At the DFT (r2SCAN) level, cubic KPtTl (F-43m) shows a cell volume of 1506 Å³ and a number of formula units Z of 16.
According to DFT (r2SCAN), BeCuF4 (P21/c) has a cell volume of 112.0 Å³, a number of formula units Z of 2 and a volume per atom of 9.337 Å³.
At the PET-MAD-S 1.6 (machine-learned potential) level, rhombohedral Al7P2Bi3Sb2 (R3m) shows a cell volume (hexagonal axes, 42 atoms) of 1173 Å³.
At the MACE-MPA-0 (machine-learned potential) level, orthorhombic ZrSe2 (Pca2_1) shows a cell volume (12 atoms) of 280.9 Å³.
According to PET-OMAD-S (machine-learned potential), bcc Sb has a cell volume of 51.88 Å³ and a number of atoms in the cell of 2.
At the PET-MAD-S 1.6 (machine-learned potential) level, monoclinic C3Si3N8 (Pm) shows a cell volume (14 atoms) of 114.9 Å³.
At the PET-OMat-S (machine-learned potential) level, Hf2Ta2NbCN4 (Cm) shows a cell volume of 227.6 Å³ and a number of formula units Z of 2.
At the DFT (r2SCAN) level, orthorhombic HfIrPtAu (Pmmm) shows a cell volume of 65.21 Å³, a number of atoms in the cell of 4 and a volume per atom of 16.30 Å³.
At the DFT (r2SCAN) level, orthorhombic NbWGeSi3 (Amm2) shows a cell volume of 173.0 Å³, a number of atoms in the cell of 12 and a volume per atom of 14.42 Å³.
According to DFT (PBEsol), trigonal GeCdZnO3 (P3m1) has a cell volume (12 atoms) of 172.8 Å³ and a volume per atom of 14.40 Å³.
At the r2SCAN+rVV10 level, C17H12N2O3 (Cc) shows a cell volume of 1258 Å³ and a number of atoms in the cell of 136.
At the DFT (r2SCAN) level, Sn2Si3Ge5C10 (C2) shows a cell volume (40 atoms) of 487.4 Å³.